{"formula": "FeCo2ZnC", "sg": "C2/m", "xc": "DFT (r2SCAN)", "unit cell volume (10 atoms) [Å³]": 108.5}
{"formula": "monoclinic Ga1 N8 Sc4 Y3", "sg": "Pm, No. 6", "xc": "PET-OMat-S (machine-learned potential)", "unit cell volume (16 atoms) [Å³]": 202.4}
{"formula": "marcasite lithium superoxide", "sg": "Pnnm, No. 58", "xc": "DFT (r2SCAN)", "unit-cell volume (Z = 2) [Å³]": 53.70, "volume per atom [Å³]": 8.950}
{"formula": "trigonal Bi1 Ni1 O6 U1", "sg": "P3̄, No. 147", "xc": "r2SCAN+U", "unit cell volume [Å³]": 238.9, "number of formula units Z": 2}
{"formula": "rhombohedral Ba2 Rh3 Sc1", "sg": "R3̄m, No. 166", "xc": "DFT (r2SCAN)", "volume of the conventional unit cell (hexagonal axes, 18 atoms) [Å³]": 397.8}
{"formula": "orthorhombic In3 P1 Sb2", "sg": "Imm2, No. 44", "xc": "DFT (LDA)", "conventional cell volume (Z = 2) [Å³]": 360.3}
{"formula": "tetragonal Ge1 P1 Ru2 Y1", "sg": "I4mm, No. 107", "xc": "DFT (r2SCAN)", "unit-cell volume [Å³]": 165.5, "number of atoms in the cell": 10}
{"formula": "monoclinic O4 Y2", "sg": "C2/m, No. 12", "xc": "r2SCANh", "unit cell volume [Å³]": 148.7, "number of formula units Z": 2}
{"formula": "rocksalt cesium fluoride", "xc": "DFT (r2SCAN)", "cell volume V (8 atoms) [Å³]": 217.3}
{"formula": "monoclinic O4 Ta1 V1", "sg": "P2₁/c, No. 14", "xc": "r2SCAN+rVV10", "cell volume V [Å³]": 131.9, "number of formula units Z": 2}
{"formula": "monoclinic Co1 F4 Sr1", "sg": "C2/c, No. 15", "xc": "PBE+U", "unit cell volume (24 atoms) [Å³]": 353.8, "volume per atom [Å³]": 14.74}
{"formula": "monoclinic Al3 In1 N4", "sg": "Cm, No. 8", "xc": "DFT (PBEsol)", "unit-cell volume [Å³]": 371.2, "number of formula units Z": 4}
{"formula": "Ti4CoSi", "sg": "I422", "xc": "DFT (r2SCAN)", "cell volume (Z = 2) [Å³]": 180.1}
{"formula": "tetragonal Au1 Nb2 Ti5", "sg": "I4/mmm, No. 139", "xc": "DFT (r2SCAN)", "unit cell volume [Å³]": 272.3, "number of formula units Z": 2, "volume per atom [Å³]": 17.02}
{"formula": "apatite calcium fluoride phosphate", "xc": "PBE0", "cell volume (42 atoms) [Å³]": 526.7}
{"formula": "orthorhombic Mn1 O4 V1", "sg": "Cmcm, No. 63", "xc": "MACE-MPA-0 (machine-learned potential)", "remark": "doubtful: it relaxed to a cell whose proportions differ from the given one's by over 8%", "volume of the conventional unit cell (24 atoms) [Å³]": 308.5, "volume per atom [Å³]": 12.85}